Simulation summary

Q: What does r2SCAN+rVV10 give for C6H4CoN4O2 in P212121?
A: The field gradient Vzz (Co) is -8.37 ×10²¹ V/m², the field gradient's asymmetry (Co) is 0.11, the quadrupole coupling size (Co) is 85.0 MHz and the highest NQR line (Co) is 18.2 MHz.

Q: What does r2SCAN give for Fe₂CaP₂ in I4/mmm?
A: The field gradient Vzz (Ca) is -0.80 ×10²¹ V/m², the field gradient's asymmetry (Ca) is 0.18, the quadrupole coupling size (Ca) is 0.785 MHz, the highest NQR line (Ca) is 0.168 MHz, the field gradient Vzz (Fe) is 2.12 ×10²¹ V/m² and the field gradient's asymmetry (Fe) is 0.30.

Q: What does r2SCAN give for CoMnCr₂ in Pmmm?
A: The field gradient Vzz (Mn) is 2.26 ×10²¹ V/m², the field gradient's asymmetry (Mn) is 0.86, the quadrupole coupling size (Mn) is 18.0 MHz, the highest NQR line (Mn) is 4.87 MHz, the field gradient Vzz (Co) is 1.66 ×10²¹ V/m² and the field gradient's asymmetry (Co) is 0.38.

Q: What does r2SCAN give for CoMnB₂ in Amm2?
A: The field gradient Vzz (Mn) is 1.56 ×10²¹ V/m², the field gradient's asymmetry (Mn) is 0.23, the quadrupole coupling size (Mn) is 12.4 MHz, the highest NQR line (Mn) is 3.69 MHz, the field gradient Vzz (Co) is 6.14 ×10²¹ V/m² and the field gradient's asymmetry (Co) is 0.38.

Task: estimate the r2SCAN result for Pd₉Nb₂Te in P4/mmm.
Answer: field gradient Vzz (Nb) 1.17 ×10²¹ V/m², field gradient's asymmetry (Nb) 0.00, quadrupole coupling size (Nb) 9.02 MHz, highest NQR line (Nb) 1.50 MHz, field gradient Vzz (Te) 2.53 ×10²¹ V/m² and field gradient's asymmetry (Te) 0.00

Q: What does r2SCAN give for Ag₂NaCs₃H₆ in P-3m1?
A: The field gradient Vzz (H) is 0.57 ×10²¹ V/m², the field gradient's asymmetry (H) is 0.13, the quadrupole coupling size (H) is 0.040 MHz and the highest NQR line (H) is 0.031 MHz.

Q: What does r2SCAN+rVV10 give for CdN₄H₁₀S₂O₈ in P-1?
A: The field gradient Vzz (Cd) is -9.76 ×10²¹ V/m², the field gradient's asymmetry (Cd) is 0.47, the field gradient Vzz (S) is 0.34 ×10²¹ V/m², the field gradient's asymmetry (S) is 0.55, the quadrupole coupling size (S) is 0.565 MHz and the highest NQR line (S) is 0.296 MHz.

Task: estimate the r2SCAN result for Zn₂Fe₆CN in C2/m.
Answer: field gradient Vzz (Zn) 0.74 ×10²¹ V/m², field gradient's asymmetry (Zn) 0.04, quadrupole coupling size (Zn) 2.19 MHz, highest NQR line (Zn) 0.657 MHz, field gradient Vzz (C) -0.14 ×10²¹ V/m² and field gradient's asymmetry (C) 0.63

Task: estimate the r2SCAN+U result for MoUCrO₆ in P-31c.
Answer: field gradient Vzz (Cr) -0.49 ×10²¹ V/m², field gradient's asymmetry (Cr) 0.00, quadrupole coupling size (Cr) 1.79 MHz, highest NQR line (Cr) 0.893 MHz, field gradient Vzz (Mo) 0.66 ×10²¹ V/m² and field gradient's asymmetry (Mo) 0.00

Q: What does r2SCAN give for TiNpNaO₆ in P-31c?
A: The field gradient Vzz (Ti) is 1.14 ×10²¹ V/m², the field gradient's asymmetry (Ti) is 0.00, the quadrupole coupling size (Ti) is 6.83 MHz, the highest NQR line (Ti) is 1.46 MHz, the field gradient Vzz (O) is 2.57 ×10²¹ V/m² and the field gradient's asymmetry (O) is 0.43.

Q: What does r2SCAN give for BiZrMg₆ in Amm2?
A: The field gradient Vzz (Zr) is 3.06 ×10²¹ V/m², the field gradient's asymmetry (Zr) is 0.25, the quadrupole coupling size (Zr) is 13.0 MHz, the highest NQR line (Zr) is 3.86 MHz, the field gradient Vzz (Bi) is 17.5 ×10²¹ V/m² and the field gradient's asymmetry (Bi) is 0.14.

Q: What does r2SCAN give for Pd2Au2Zn in C2/m?
A: The field gradient Vzz (Zn) is -0.90 ×10²¹ V/m², the field gradient's asymmetry (Zn) is 0.84, the quadrupole coupling size (Zn) is 2.66 MHz and the highest NQR line (Zn) is 0.723 MHz.